DFT results

Calculations on CuAl with Co on 4 of 10 Cu sites with r2SCAN (remark: it fails the test of stability) yield a volume change on forming from the elements of -3.33 %, a heat of formation of -0.295 eV/atom and an energy above competing phases of 0.064 eV/atom.
With r2SCAN, we obtain for bulk AuAl a volume change on forming from the elements of 2.63 %, a heat of formation of -78.10 kJ/mol, an energy above competing phases of -0.76 kJ/mol, a Young's modulus of 90.200 GPa, a bulk modulus of 113.1 GPa and a shear modulus of 33.0 GPa.
Calculations on Ni3Ga4 with 12/24 substitution of Ni atoms by Ag and 16/32 substitution of Ga atoms by Zn with r2SCAN (remark: it fails the test of stability) yield a volume change on forming from the elements of -4.41 %, a heat of formation of -0.155 eV/atom and an energy above competing phases of 0.083 eV/atom.
Calculations on Pd5Al with 6/20 substitution of Pd atoms by Pt and 1/4 substitution of Al atoms by Ga with r2SCAN yield a volume change on forming from the elements of -3.93 %, a heat of formation of -0.4578 eV/atom and an energy above competing phases of -0.0086 eV/atom.
With r2SCAN, we obtain for Ni2Ga with 1 of 8 Ga atoms replaced by In a volume change on forming from the elements of -14.5 %, a heat of formation of -0.259 eV/atom and an energy above competing phases of 0.055 eV/atom.
With r2SCAN, we obtain for Ag5Zn8 a volume change on forming from the elements of -0.829 %, a heat of formation of -44.6 kJ/mol and an energy above competing phases of -14 kJ/mol.
With r2SCAN, we obtain for Ni3Ga7 with 2/6 substitution of Ni atoms by Cu and 7/14 substitution of Ga atoms by Bi (remark: it fails the test of stability) a volume change on forming from the elements of -6.35 %, a heat of formation of 0.00958 eV/atom and an energy above competing phases of 0.24 eV/atom.
With r2SCAN, we obtain for PdSn3 with 2 of 8 Pd atoms replaced by Au a volume change on forming from the elements of -4.56 %, a heat of formation of -0.2397 eV/atom and an energy above competing phases of 0.0283 eV/atom.
With r2SCAN, we obtain for Ni3Ga7 with 2/6 substitution of Ni atoms by Fe and 7/14 substitution of Ga atoms by Zn (remark: it fails the test of stability) a volume change on forming from the elements of -3.47 %, a heat of formation of -0.0528 eV/atom and an energy above competing phases of 0.19 eV/atom.
With r2SCAN, we obtain for bulk AuGa a volume change on forming from the elements of -3.50 %, a heat of formation of -42.2 kJ/mol, an energy above competing phases of -7.2 kJ/mol, a Young's modulus of 80.9 GPa, a bulk modulus of 102 GPa and a shear modulus of 30 GPa.
With r2SCAN, we obtain for PdSn3 with Pt on 4 of 8 Pd sites and Zn on 12 of 24 Sn sites (remark: it fails the test of stability) a volume change on forming from the elements of 4.97 %, a heat of formation of -0.323 eV/atom and an energy above competing phases of 0.027 eV/atom.
With r2SCAN, we obtain for Cu6Sn5 with 4/12 substitution of Cu atoms by Ni and 1/10 substitution of Sn atoms by Al a volume change on forming from the elements of -7.55 %, a heat of formation of -0.152 eV/atom and an energy above competing phases of 0.011 eV/atom.
Calculations on CuSn with 2/10 substitution of Cu atoms by Co and 2/10 substitution of Sn atoms by Zn with r2SCAN (remark: it fails the test of stability) yield a volume change on forming from the elements of -3.52 %, a heat of formation of 0.0191 eV/atom and an energy above competing phases of 0.076 eV/atom.
With r2SCAN, we obtain for Pd5Al with Fe on 2 of 20 Pd sites a volume change on forming from the elements of -2.21 % and a heat of formation of -0.457 eV/atom.
With r2SCAN, we obtain for bulk Au2Bi a volume change on forming from the elements of -10.1 %, a heat of formation of 5.16 kJ/mol and an energy above competing phases of 5.1 kJ/mol.
With r2SCAN, we obtain for Cu2Al3 with 4 of 8 Cu atoms replaced by Pt a volume change on forming from the elements of 3.41 %, a heat of formation of -0.660 eV/atom and an energy above competing phases of 0.015 eV/atom.